When MgSbSe2Br in C2/m is calculated with r²SCAN+rVV10 shifted to the HSE06 gap, the refractive index at long wavelengths is 2.80, the electronic permittivity is 7.84, the refractive index at 589 nm is 3.17, the birefringence at long wavelengths is 0.426, the birefringence at 589 nm is 0.674 and the onset of direct absorption at 1 per μm is 2.39 eV.
We ran r²SCAN shifted to the HSE06 gap on Sr3GaN3 in R3m and found that its refractive index at 589 nm (across c) is 2.64 and its refractive index at 589 nm (along c) is 2.23.
When Ca3Al5 in Cmcm is calculated with DFT-r2SCAN, the volume is 24.0 Å³/atom.
When olivine-type CaYGaO4 is calculated with DFT-r2SCAN, the elastic constant (C44) is 55.6 GPa, the elastic constant (C55) is 68.9 GPa and the elastic constant (C66) is 61.4 GPa.
We ran DFT-HSE06 on P on Ge's site next to a vacancy of Ge in zinc-blende SiGe in F-43m (an ordered alloy) (remark: P_Ge–v_Ge(-1) can rearrange into a lower defect; the host may rearrange around P_Ge–v_Ge(-1); P_Ge–v_Ge can rearrange into a lower defect; v_Ge(-3) can rearrange into a lower defect) and found that its binding energy (positive if they attract) (Fermi level at the conduction band's bottom) is 1.06 eV.
When Sr4Re6O19(111) surface in I23 is calculated with DFT-r2SCAN, the surface energy is 1.15 J/m2.
When Co2MnSi(110)/SrTiN2(001) is calculated with r²SCAN+rVV10, the shortest distance across is 1.97 Å and the interface dipole is 2.64 eV.
We ran DFT-r2SCAN on Tb12Re5C15 in P-62m and found that its resistivity times mean free path along worst axis is 62.7 ×10⁻¹⁶ Ω m².
We ran r²SCAN+rVV10 on a neutral silver vacancy (VAg) in AgScTe2 in P-3m1 and found that its change of the net moment by a vacancy is 0.00 μB.
When theta-tantalum nitride (biaxial ε∥ = -2.4%, (10-10) plane) is calculated with HSE03, the calculated band gap is 0.00 eV. Experiment gives unstrained TaN (ε, hexagonal, P-62m) a band gap of 0 eV (a metal, no gap).
When BaV4O9 in P2/c is calculated with r²SCAN+U, the largest atomic moment is 0.78 μB, the magnetisation is 0.00 T and the lead of parallel spins over the best other order is -2.5 meV per magnetic atom.
We ran r²SCAN+U on NaMnCrF6 in P321 and found that its bulk over shear modulus is 2.64, its longitudinal sound speed is 5.04 km/s, its transverse sound speed is 2.53 km/s, its mean sound speed is 2.83 km/s, its Debye temperature is 360 K and its minimum lattice thermal conductivity is 1.0 W/(m K).